According to r2SCAN, trigonal Bi₂Mg₂La in P3̄m1, #164 has a minimum plasma energy ħω_p over all directions of 1.13 eV, a largest principal value of the plasma frequency tensor of 3.82 eV, a Drude plasma frequency for E ∥ a of 3.82 eV, an ωp,b of 3.82 eV, an unscreened plasma frequency along c of 1.13 eV and a root-mean-square Fermi speed ⟨v_F²⟩^(1/2) of 4.81 10⁵ m/s.